Simulation summary

With rigid-ion Morse (force field), we obtain for low cristobalite (silicon dioxide) a unit cell volume of 159.4 Å³, a number of atoms in the cell of 12 and a volume per atom of 13.28 Å³.
Calculations on MgHgCd2Se4 [I-42m] with HSEsol yield a unit cell volume of 440.2 Å³, a number of formula units Z of 2 and a volume per atom of 27.51 Å³.